Computed values

formula	theory	valence offset (film less substrate) [eV]	conduction offset (film less substrate) [eV]
cubic BaZrO₃(110)/δ-UO₃(110) interface, coincidence cell 2	r2SCAN+rVV10 with HSE06 band edges	-0.411	1.93